Simulation summary

Formula; Space group; Functional; Remark; Result
Mn2N; P42/mnm; PET-OMat-S (machine-learned potential); -; "unit cell volume 61.85 Å³; number of formula units Z 2"
La5P4S; Immm; r²SCAN; -; volume of the unit cell (Z = 2) 549.2 Å³
Ag4CuAl3; P2/m; r²SCAN; -; "volume of the unit cell 126.0 Å³; number of formula units Z 1; volume per atom 15.75 Å³"
Ti3Al; I4/mmm; LDA; -; "cell volume V (Z = 2) 125.2 Å³; volume per atom 15.65 Å³"
Ni2Ir; P-6m2; HISS; doubtful: the cell isn't fully relaxed; unit cell volume (Z = 2) 75.90 Å³
BaMgCu2Si2; P-3m1; HSE06; -; "unit-cell volume 118.6 Å³; number of atoms in the cell 6"
Zn6S4SeTe; P3m1; GGA-PBEsol; -; "unit cell volume 253.0 Å³; number of formula units Z 1"
MgLa3Pt2AuIn2; Amm2; GGA-PBEsol; -; "cell volume V 422.1 Å³; number of atoms in the cell 18"
ScIn2N3; Imm2; GGA-PBEsol; -; cell volume V (Z = 2) 179.7 Å³
ZrSe3; P21/m; rev-vdW-DF2; -; unit cell volume (8 atoms) 190.5 Å³
Y2Cu2Ge; C2/m; r²SCAN; -; "cell volume V 196.4 Å³; number of atoms in the cell 10; volume per atom 19.64 Å³"
Pt2B; Pnnm; LDA; -; "unit cell volume 75.48 Å³; number of formula units Z 2"